Calculated properties

PBE predicts that 8H-ZnS has a unit-cell volume of 323.0 Å³ and a number of atoms in the cell of 16.
PBE predicts that V6BeSn (Pm-3, #200) has a unit-cell volume of 111.0 Å³ and a number of atoms in the cell of 8.
r2SCAN predicts that NaBe4P3 (R-3m, #166) has a unit-cell volume (hexagonal axes, Z = 3) of 344.8 Å³.
HSEsol predicts that Bi2WO6 (Aea2, #41) has a unit-cell volume (36 atoms) of 487.4 Å³.
revPBE+D3 gives zhangpeishanite (BaClF) a unit-cell volume (Z = 2) of 141.8 Å³.
rev-vdW-DF2 predicts that Si15As16P2S15 (P1) has a unit-cell volume (Z = 1) of 1094 Å³.
r2SCAN gives Ti6NiAs2 (P-62m, #189) a unit-cell volume of 139.9 Å³ and a number of atoms in the cell of 9.
r2SCAN gives Ni5Al3 (Cmmm, #65) a unit-cell volume (16 atoms) of 181.3 Å³.
PET-OMat-S (machine-learned potential) gives Zr3Mo4CrN8 (P3m1) a unit-cell volume (Z = 1) of 172.6 Å³.
r2SCAN predicts that WP2 (C2/m) has a unit-cell volume of 176.4 Å³, a number of formula units Z of 4 and a volume per atom of 14.70 Å³.
PBE predicts that MoCrNi2 (P4/mmm, #123) (remark: doubtful) has a unit-cell volume (4 atoms) of 48.84 Å³ and a volume per atom of 12.21 Å³.
PBE+U+D3(BJ)-ATM gives α-V2O5 a unit-cell volume of 183.8 Å³, a number of atoms in the cell of 14 and a volume per atom of 13.13 Å³.
SevenNet-0 (machine-learned potential) gives InAsO4 (Cmmm, #65) a unit-cell volume of 139.1 Å³ and a number of formula units Z of 2.
r2SCAN gives MgIrIn2 (Cmcm, #63) a unit-cell volume (16 atoms) of 323.8 Å³ and a volume per atom of 20.24 Å³.
LDA predicts that Mg2CuSn (P4/mmm) has a unit-cell volume (Z = 1) of 73.32 Å³.
SevenNet-l3i5 (machine-learned potential) predicts that CaZn5 (P6/mmm, #191) has a unit-cell volume of 108.0 Å³ and a number of atoms in the cell of 6.